r²SCAN run on CuFeHf4 in P4/mmm, no. 123 finished: log-log slope of magnetic moment versus volume = 2.99, bulk modulus = 126 GPa